DFT results

| crystal | space group | functional | result |
|---|---|---|---|
| LaRh4O8 | R-3m, #166 | r2SCAN | imaginary dielectric function ε2 (interband only) at 0.5 eV 4.1; imaginary dielectric function ε2 (interband only) at 0.75 eV 2.1; imaginary dielectric function ε2 (interband only) at 1 eV 1.3; imaginary dielectric function ε2 (interband only) at 1.25 eV 1.2; imaginary dielectric function ε2 (interband only) at 1.5 eV 0.65; imaginary dielectric function ε2 (interband only) at 2 eV 0.35 |
| Ba2Pt3AgZn4 | P-4m2, #115 | r2SCAN | imaginary dielectric function ε2 (interband only) at 0.5 eV 61; imaginary dielectric function ε2 (interband only) at 0.75 eV 41; imaginary dielectric function ε2 (interband only) at 1 eV 34; imaginary dielectric function ε2 (interband only) at 1.25 eV 30; imaginary dielectric function ε2 (interband only) at 1.5 eV 25; imaginary dielectric function ε2 (interband only) at 2 eV 13 |
| La3Pd4In2 | C2/m, #12 | r2SCAN | imaginary dielectric function ε2 (interband only) at 0.5 eV 78; imaginary dielectric function ε2 (interband only) at 0.75 eV 44; imaginary dielectric function ε2 (interband only) at 1 eV 32; imaginary dielectric function ε2 (interband only) at 1.25 eV 24; imaginary dielectric function ε2 (interband only) at 1.5 eV 19; imaginary dielectric function ε2 (interband only) at 2 eV 13 |
| Sc3Mg2Pt3 | P63/mcm | r2SCAN | imaginary dielectric function ε2 (interband only) at 3 eV 11; imaginary dielectric function ε2 (interband only) at 5 eV 8.8 |
| Sc2CSb | R-3m, #166 | r2SCAN | imaginary dielectric function ε2 (interband only) at 0.5 eV 26; imaginary dielectric function ε2 (interband only) at 0.75 eV 27; imaginary dielectric function ε2 (interband only) at 1 eV 34; imaginary dielectric function ε2 (interband only) at 1.25 eV 23; imaginary dielectric function ε2 (interband only) at 1.5 eV 15; imaginary dielectric function ε2 (interband only) at 2 eV 12 |
| La6AsP2S3 | C2/m, #12 | r²SCAN+rVV10 | imaginary dielectric function ε2 (interband only) at 0.5 eV 3.5; imaginary dielectric function ε2 (interband only) at 0.75 eV 1.1; imaginary dielectric function ε2 (interband only) at 1 eV 0.44; imaginary dielectric function ε2 (interband only) at 1.25 eV 0.25; imaginary dielectric function ε2 (interband only) at 1.5 eV 0.22; imaginary dielectric function ε2 (interband only) at 2 eV 0.78 |
| Ag6Te2Se | C2/m, #12 | r2SCAN | imaginary dielectric function ε2 (interband only) at 3 eV 7.7; imaginary dielectric function ε2 (interband only) at 5 eV 8.7 |
| Ca2Rh4CuAs3 | P-4m2 | r2SCAN | imaginary dielectric function ε2 (interband only) at 3 eV 9.3; imaginary dielectric function ε2 (interband only) at 5 eV 5.7 |
| RhIrPt2 | P4mm, #99 | r2SCAN | imaginary dielectric function ε2 (interband only) at 0.5 eV 226; imaginary dielectric function ε2 (interband only) at 0.75 eV 127; imaginary dielectric function ε2 (interband only) at 1 eV 86; imaginary dielectric function ε2 (interband only) at 1.25 eV 51; imaginary dielectric function ε2 (interband only) at 1.5 eV 38; imaginary dielectric function ε2 (interband only) at 2 eV 27 |
| BaNiCuAs2 | I-4m2, #119 | r2SCAN | imaginary dielectric function ε2 (interband only) at 3 eV 5.8; imaginary dielectric function ε2 (interband only) at 5 eV 7.3 |
| Li2Pd | P6/mmm | r2SCAN | imaginary dielectric function ε2 (interband only) at 0.5 eV 3.7; imaginary dielectric function ε2 (interband only) at 0.75 eV 6.0; imaginary dielectric function ε2 (interband only) at 1 eV 8.8; imaginary dielectric function ε2 (interband only) at 1.25 eV 13; imaginary dielectric function ε2 (interband only) at 1.5 eV 13; imaginary dielectric function ε2 (interband only) at 2 eV 16 |
| SrRhAs2 | Cmcm, #63 | r2SCAN | imaginary dielectric function ε2 (interband only) at 3 eV 7.6; imaginary dielectric function ε2 (interband only) at 5 eV 7.9 |